Fe5Co (P2/m)
functional: r2SCAN with spin–orbit coupling
orbital magnetic moment of cobalt with spins along the b axis: 0.068 μ_B

InBiSnS (R3m)
functional: PET-OMat-S (machine-learned potential)
bulk modulus B_0: 24 GPa

Pd12AlBi3 (P4/mmm)
functional: DFT-r2SCAN
volume per atom: 16.5 Å³/atom

Ca2RuO4 (dicalcium ruthenate) (P21/c), paired Ca-on-Ru and Ru-on-Ca antisites, charge: 0
functional: DFT-r2SCAN
site-exchange energy for two neighboring atoms: 2.90 eV

wurtzite-derived Mg2PN3, biaxially strained by -2% in the (100) plane
functional: DFT-PBEsol
minimum optical phonon frequency ω_min at the Γ point (imaginary modes negative): 242.9 cm-1
isotropic average of the lattice thermal conductivity tensor at 300 K: 26.36 W/mK
isotropic average of the lattice thermal conductivity tensor at 300 K in the absence of isotopic disorder: 27.03 W/mK

ZrGeO4 (Pmmm)
functional: rigid-ion Morse (force field)
G_VRH: 121.7 GPa
polycrystalline Young's modulus (Hill): 317.4 GPa
isotropic Poisson ratio (VRH): 0.304
polycrystalline longitudinal elastic wave velocity v_l: 8.783 km s⁻¹
shear sound speed (polycrystalline): 4.659 km s⁻¹
Debye temperature derived from elastic moduli: 691.9 K

AuInSn (P42/mmc)
functional: DFT-PBEsol
electron-phonon resistivity at 300 K: 12.9 micro-ohm cm

Ca3O2(SO4) (Cmc21)
functional: DFT-r2SCAN
number of 3p electrons per sulfur atom in filled states: 1.2
S 3p-band center vs. VBM (occupied states): -8.53 eV
number of 2p electrons per oxygen atom in filled states: 5.1
O 2p-band center vs. VBM (occupied states): -3.66 eV